Compound & Symmetry & Case & Functional & Remark & Conduction band minimum below the vacuum level [eV] & measured \\
\hline
Bi1 Br1 Se1 & - & neutral missing Bi atom in a sheet, supercell size: 36 atoms & HSE12s & doubtful & 6.3 & - \\
(10-2) As1 Sb3 Te6 surface & P21/m, No. 11 & terminated by Te over Te and Te, from the bulk band edges & HSE & - & 4.4 & - \\
4H-AgI & P63mc & sheet, 2 layers & HSE06+D3 & - & 3.5 & - \\
(100) Ga4 Mg1 Mn1 Se8 surface & P-4, No. 81 & terminated by Se over a half-occupied layer of Se and MgGa2, from the bulk band edges & HSE & - & 4.3 & - \\
(21-30) C2 Pd1 Rb2 surface & P-3m1, No. 164 & terminated by Rb over PdC2, from the bulk band edges & HSE & - & 1.1 & - \\
(11-20) Hg1 S3 Te2 Zn4 surface & R3m, No. 160 & 8.1 Å thick layer & OFR2 & - & 4.0 & - \\
(001) Mg3 S1 Se2 surface & Immm, No. 71 & 11.4 Å thick layer & BEEF-vdW & - & 4.0 & - \\
YCrSeO6 & P-31c & (10-12) surface, ending in O over 2 O, O, CrSe and 2 O, from the bulk band edges & r2SCAN+U & - & 4.2 & - \\
(110) Cr1 Cu1 Hf1 S4 surface & Imma, No. 74 & terminated by a half-occupied layer of Cu over S, from the bulk band edges & r²SCAN & - & 5.0 & - \\
In5GaSb6 & C2 & (100) surface, 13.7 Å film & r²SCAN & - & 4.0 & - \\
(110) cubic GeTe surface & Fm-3m, No. 225 & terminated by a half-occupied layer of GeTe over GeTe, from the bulk band edges & r2SCAN+rVV10 & - & 4.2 & GeTe (R3m): surface electron affinity = 4.2 eV (2e+20 carriers per cm³, from Al-Al2O3-GeTe junction, tunnelling) \\
(10-14) Al1 Cr1 F6 surface & R-3, No. 148 & terminated by 2 F over AlCrF2, from the bulk band edges & r2SCAN+U & - & 5.9 & - \\
(11-20) B1 Bi3 O9 Te1 surface & P63, No. 173 & terminated by Bi over Bi and 2 O, from the bulk band edges & HSE & - & 2.8 & - \\
(100) Cs1 K1 S1 surface & P4/nmm, No. 129 & 10.1 Å thick layer & r²SCAN & - & 0.8 & - \\
(001) Cu3 Ga2 O18 Se6 surface & P21/c, No. 14 & terminated by O (out of SeO) over a half-occupied layer of O, Se (out of SeO) and 2 O, from the bulk band edges & r²SCAN & - & 6.3 & - \\
CaAl9ZrO15(BO3) & P63/m & (11-20) surface, ending in half a plane of Ca2Zr2B2 over O, from the bulk band edges & r²SCAN & - & 1.1 & - \\